{"compound": "In3PAs2", "space_group": "I-4m2, no. 119", "method": "GFN1-xTB (tight binding)", "volume of the conventional unit cell [Å³]": 330.3, "number of formula units Z": 2}
{"compound": "Zr6BiSb", "space_group": "P-6m2, no. 187", "method": "RPBE", "volume of the conventional unit cell (8 atoms) [Å³]": 186.8}
{"compound": "CoSi2O5", "space_group": "Pc, no. 7", "method": "r2SCAN+U", "volume of the conventional unit cell [Å³]": 867.2, "number of formula units Z": 8}
{"compound": "Pd13Sn2", "space_group": "P-1, no. 2", "method": "DFT (r2SCAN)", "volume of the conventional unit cell (15 atoms) [Å³]": 231.9, "volume per atom [Å³]": 15.46}
{"compound": "HfSnO4", "space_group": "Pmn2_1, no. 31", "method": "DFT (PBEsol)", "volume of the conventional unit cell (Z = 2) [Å³]": 148.1}
{"compound": "Bi2STeSe", "space_group": "P2/m, no. 10", "method": "DFT (LDA)", "volume of the conventional unit cell (10 atoms) [Å³]": 283.5}
{"compound": "Pt5Ni2Si2Ge2", "space_group": "P3m1, no. 156", "method": "DFT (r2SCAN)", "volume of the conventional unit cell (Z = 1) [Å³]": 167.9}
{"compound": "Li2AuBi", "space_group": "F-43m, no. 216", "method": "DFT (PBE)", "volume of the conventional unit cell (16 atoms) [Å³]": 314.9, "volume per atom [Å³]": 19.68}
{"compound": "Ga7P2As3Sb2", "space_group": "R3m, no. 160", "method": "HISS", "volume of the conventional unit cell (hexagonal axes, 42 atoms) [Å³]": 979.3}
{"compound": "AgCuIn2Se2Te2", "space_group": "C2, no. 5", "method": "DFT (PBEsol)", "volume of the conventional unit cell [Å³]": 453.8, "number of formula units Z": 2, "volume per atom [Å³]": 28.36}
{"compound": "La6FeIn2", "space_group": "I4/mmm, no. 139", "method": "DFT (r2SCAN)", "volume of the conventional unit cell [Å³]": 569.3, "number of atoms in the cell": 18}
{"compound": "In2Al3AsSb4", "space_group": "R3m", "method": "DFT (PBE)", "volume of the conventional unit cell (hexagonal axes) [Å³]": 937.7, "number of formula units Z": 3}
{"compound": "ZnIn2Te3S", "space_group": "P1, no. 1", "method": "r2SCAN+rVV10", "volume of the conventional unit cell [Å³]": 217.1, "number of atoms in the cell": 7}
{"compound": "HgO2", "space_group": "C2/m, no. 12", "method": "r2SCAN+rVV10", "volume of the conventional unit cell (Z = 2) [Å³]": 85.44}
{"compound": "V4GaGe", "space_group": "P4/mmm", "method": "DFT (r2SCAN)", "volume of the conventional unit cell (6 atoms) [Å³]": 81.47, "volume per atom [Å³]": 13.58}
{"compound": "SrBePH", "space_group": "P3m1, no. 156", "method": "hybrid DFT (HSE06)", "volume of the conventional unit cell [Å³]": 60.64, "number of atoms in the cell": 4}
{"compound": "Ba13In14OSe12", "space_group": "Cm, no. 8", "method": "r2SCAN+rVV10", "volume of the conventional unit cell [Å³]": 5174, "number of formula units Z": 4}
{"compound": "2H-YCuO2", "method": "DFT (r2SCAN)", "volume of the conventional unit cell (Z = 2) [Å³]": 122.7}
{"compound": "Li2ClBr", "space_group": "R-3m", "method": "PBEsol+D3(BJ)", "volume of the conventional unit cell (hexagonal axes) [Å³]": 206.3, "number of atoms in the cell": 12}
{"compound": "VGeSb", "space_group": "I4mm, no. 107", "method": "hybrid DFT (HSE06)", "volume of the conventional unit cell (Z = 2) [Å³]": 99.98}
{"compound": "wolframite-type MgMoO4", "method": "DFT (PBEsol)", "volume of the conventional unit cell [Å³]": 130.1, "number of formula units Z": 2, "volume per atom [Å³]": 10.84}
{"compound": "Na3Ba3Sb2Bi", "space_group": "P-62m, no. 189", "method": "hybrid DFT (HSE06)", "volume of the conventional unit cell [Å³]": 322.8, "number of formula units Z": 1, "volume per atom [Å³]": 35.87}
{"compound": "PtCuAl2", "space_group": "P3m1, no. 156", "method": "DFT (PBE)", "volume of the conventional unit cell [Å³]": 60.09, "number of atoms in the cell": 4, "volume per atom [Å³]": 15.02}
{"compound": "Sr3WO6", "space_group": "Fm-3m, no. 225", "method": "DFT (r2SCAN)", "volume of the conventional unit cell (Z = 4) [Å³]": 614.0}
{"compound": "Sr2MnTc3O9", "space_group": "Pnma, no. 62", "method": "r2SCAN+U", "volume of the conventional unit cell [Å³]": 712.2, "number of atoms in the cell": 60, "volume per atom [Å³]": 11.87}
{"compound": "Zr3Ti6CN2", "space_group": "C2/m, no. 12", "method": "AM05", "volume of the conventional unit cell [Å³]": 359.8, "number of atoms in the cell": 24, "volume per atom [Å³]": 14.99}
{"compound": "RbVCl6", "space_group": "C2/m, no. 12", "method": "DFT (PBEsol)", "volume of the conventional unit cell (16 atoms) [Å³]": 442.2}
{"compound": "ScTaS6", "space_group": "Pm, no. 6", "method": "optB88-vdW", "volume of the conventional unit cell [Å³]": 157.4, "number of atoms in the cell": 8}
{"compound": "CsCdP", "space_group": "P-6m2", "method": "DFT (LDA)", "volume of the conventional unit cell (Z = 1) [Å³]": 89.09, "volume per atom [Å³]": 29.70}
{"compound": "GdHgAsO", "space_group": "P4/nmm, no. 129", "method": "DFT (PBEsol)", "volume of the conventional unit cell [Å³]": 150.7, "number of atoms in the cell": 8}
{"compound": "Ba5SrBi4", "space_group": "C2/m, no. 12", "method": "r2SCAN+rVV10", "volume of the conventional unit cell [Å³]": 905.8, "number of formula units Z": 2, "volume per atom [Å³]": 45.29}
{"compound": "Pb3Nb2TiO9", "space_group": "P-3m1, no. 164", "method": "MACE-MPA-0 (machine-learned potential)", "volume of the conventional unit cell [Å³]": 203.0, "number of atoms in the cell": 15}